Simulation summary

As<sub>40</sub>Sb<sub>20</sub>Te<sub>28</sub>Se<sub>12</sub> glass; r²SCAN+D3 (remark: a learned potential made the glass); energy of formation (E<sub>form</sub>) 0.046 eV atom⁻¹
trigonal SnPtSe<sub>4</sub> [P-3m1, #164], V<sub>Sn</sub><sup>0</sup>, 24-atom cell; optB88-vdW; DOS near E<sub>F</sub> (about ±0.4 eV) 0.315 states/eV per atom
hexagonal ZrCo<sub>6</sub>Sn<sub>6</sub> [P6/mmm, #191]; r²SCAN; volume per atom 16.3 Å^3/atom
Y5Sc4Pt4 [I4/m]; r²SCAN; density of states at the Fermi level with spin-orbit coupling 0.95 per eV per atom; atomization energy per atom with SOC 5.31 eV atom⁻¹
Sr3BiTe4 [I4/mmm]; r²SCAN+rVV10; electronic density of states at the Fermi level N(E<sub>F</sub>) 0.10 per eV per atom
monoclinic YCu<sub>2</sub>Sn<sub>2</sub> [P2<sub>1</sub>/m, #11]; r²SCAN; bare intraband plasma frequency ħω_p 4.75 eV; lowest unscreened intraband plasma energy over electric-field directions 4.16 eV; lowest-energy plasmon 13.47 eV; plasmonic figure of merit −ε′/ε″ at 633 nm 0.03; solar absorptance α<sub>s</sub> (opaque) 40 %; visible transmittance T<sub>vis</sub> at a film thickness of 10 nm 22 %
monoclinic BaAg(SO<sub>4</sub>)<sub>2</sub> [C2/m, #12]; HSE06; theoretical E<sub>gap</sub> 2.23 eV
orthorhombic YOF [Fddd, #70], conduction-band electrons; r²SCAN + SOC; Seebeck coefficient at 300 K and a carrier concentration of 1e+18 cm⁻³ -421 μV K⁻¹; Seebeck coefficient at 300 K and a carrier concentration of 1e+19 cm⁻³ -229 μV K⁻¹; Seebeck coefficient at 300 K and a carrier concentration of 1e+20 cm⁻³ -78 μV K⁻¹